triclinic Ni9ZnO10 (space group P-1, triclinic), (101) slab, 2 O (out of Ni2O2) termination above 2 Ni (out of Ni2O2), Ni2O2 and ZnNiO2, from the bulk band edges by HSE06 -> surface electron affinity 3.9 eV
ordered Hf0.5Zr0.5O2 (space group I41md, tetragonal), (211) slab, O termination above Hf, O, O and Zr, from the bulk band edges by r2SCAN -> surface electron affinity 2.5 eV
rhombohedral Nb3ZrO6 (space group R-3, rhombohedral), (10-11) slab, O termination above O and ZrNb, from the bulk band edges by HSE06 -> surface electron affinity 2.7 eV
tetragonal ordered Cd0.8Hg0.2Se (space group I-4m2, tetragonal), (100) slab, film thickness 4.3 Å by HSE06 -> surface electron affinity 3.7 eV
LaTiSbO6 (space group P312), (2-1-12) surface, ending in O over 2 O, from the bulk band edges by r2SCAN -> surface electron affinity 4.1 eV
tetragonal La2CaSe4 (space group I-42d, tetragonal), (001) slab, half a plane of La termination above 2 Se, from the bulk band edges by HSE06 -> surface electron affinity 2.4 eV
monoclinic Bi4Al2Sr3 (space group C2/c, monoclinic), (100) slab, half a plane of Sr termination above Bi, from the bulk band edges by r2SCAN+rVV10 -> surface electron affinity 1.6 eV
rhombohedral LaOH (space group R-3m, rhombohedral), (11-20) slab, film thickness 6.0 Å by HISS -> surface electron affinity 1.0 eV